HSE06 predicts that MgBe$_3$SiP$_4$ [#186] has a theoretical min. direct gap of 0.85 eV.

r2SCAN with HSE06 band edges gives the point defect $\mathrm{Si_{N}}$ in Li$_8$N$_2$Se [#109] (in the growth that favours it most) (remark: further charges may be stable) a ΔH$_f$ (E$_F$ = E$_{VBM}$ + E$_g$/2) of 4.57 eV.

AK13 gives ZnGa$_2$S$_2$Te$_2$ [#5] a theoretical energy gap of 1.85 eV.

r2SCAN with HSE06 band edges gives the point defect $\mathrm{As_{Se}}$ in pyrite-type iron diselenide (in the growth that favours it most) a ΔH$_f$ (E$_F$ = E$_{VBM}$ + E$_g$/2) of 0.83 eV.

PBEsol predicts that a thin film exposing the (100) face of YInGaN$_3$ (yttrium indium gallium nitride) (about 11 Å thick (on the ordered crystal's own axes), with Sb for the outermost N) has a conduction band minimum below the vacuum level of 3.99 eV.

r2SCAN gives Rb2ZnH4 [Pnma] (remark: without LO-TO splitting) a highest phonon wavenumber at q = 0 (without LO–TO splitting) of 1559 1/cm.

r2SCAN+rVV10 gives MnSb4Se7 [C2/m] a formation energy per atom of -0.38 eV per atom.

r2SCAN shifted to the HSE06 gap gives Rb2NaSc3F12 [R-3m] a RI at 589 nm (polarization ⊥ c) of 1.40 and a c-axis refractive index at 589 nm of 1.44.